Computed values

Formula & Symmetry & Theory & Remark & Result \\
\hline
α-AlF$_3$ & R-3c & PET-OMat-S (machine-learned potential) & - & unit-cell volume (hexagonal axes) 277.9 Å³; number of formula units Z 6 \\
AuBr & P63mc & PBE+D3(BJ) & doubtful & unit-cell volume 110.3 Å³; number of formula units Z 2 \\
Fe$_3$Co$_4$Ge & P4/mmm & GGA-PBEsol & - & unit-cell volume 88.90 Å³; number of formula units Z 1 \\
Be$_2$SiP$_2$S & I-4m2 & r²SCAN & - & unit-cell volume (Z = 2) 191.8 Å³ \\
Ti$_4$CuInC$_2$ & P-6m2 & PET-OMAD-S (machine-learned potential) & - & unit-cell volume (Z = 1) 108.9 Å³ \\
NdOs$_4$B$_4$ & P4$_2$/n & r2SCAN+rVV10 & - & unit-cell volume 228.4 Å³; number of atoms in the cell 18 \\
AgAuCu$_4$Ga$_2$Te$_8$ & Imm2 & MACE-MPA-0 (machine-learned potential) & - & unit-cell volume 916.0 Å³; number of atoms in the cell 32 \\
AgLaTe$_2$ & R-3m & rev-vdW-DF2 & - & unit-cell volume (hexagonal axes, 12 atoms) 370.3 Å³ \\
Ca$_2$Co$_3$Au & R-3m & r²SCAN & - & unit-cell volume (hexagonal axes, 18 atoms) 308.1 Å³ \\
Sn$_5$Se$_6$ & C2/m & r²SCAN & - & unit-cell volume 608.7 Å³; number of atoms in the cell 22 \\
HfNb2Mo5 & I4/mmm & GGA-PBEsol & - & unit-cell volume 260.8 Å³; number of atoms in the cell 16 \\
V4O7 & I-4 & GGA-PBE & - & unit-cell volume 301.4 Å³; number of formula units Z 2; volume per atom 13.70 Å³ \\
Mg$_5$ZnS$_2$Te$_4$ & P3m1 & AM05 & - & unit-cell volume 350.8 Å³; number of atoms in the cell 12 \\
Mg$_2$Cd$_2$HgSeTe$_4$ & C2 & PET-OMat-S+D3(BJ) (machine-learned potential) & - & unit-cell volume 651.7 Å³; number of atoms in the cell 20; volume per atom 32.59 Å³ \\
Al$_4$P$_2$AsSb & I-4 & r²SCAN & - & unit-cell volume 369.6 Å³; number of formula units Z 2 \\
HfZrTa$_2$O$_8$ & Pm & GGA-PBEsol & - & unit-cell volume (12 atoms) 130.8 Å³; volume per atom 10.90 Å³ \\